Calculated properties

hybrid DFT (HSE06) run on GeOZn3 (Pm-3m) finished: unit cell volume (5 atoms) = 73.21 Å³, volume per atom = 14.64 Å³